According to r2SCAN+rVV10, tetragonal Ca2Eu2Bi2O in I4/mmm, #139 has a formation energy of -1.68 eV per atom.
At the HSE06 level, Al on Si's site in Cu2BeSiSe4 in I-42m shows a transition level above valence band (0/-1) of 0.08 eV and a transition level below conduction band (0/-1) of 1.62 eV.
According to r2SCAN, orthorhombic Lu2Au in Pnma, #62 has a formation energy of -0.71 eV per atom.
At the r2SCAN+rVV10 level, LaCuSe2 in P2/m (at 300 K) shows a median free path (heat carriers) of 39 nm, a median speed (heat carriers) of 2.0 km/s and a median lifetime (heat carriers) of 17 ps.